Computed values

* La5IrGe2 (Pnma): DFT-r2SCAN principal component of the electric field gradient at the germanium site -3.52 ×10²¹ V/m², ηQ(Ge) 0.90, abs(CQ) for Ge 16.7 MHz, Ge NQR frequency ν_NQR (highest line) 2.59 MHz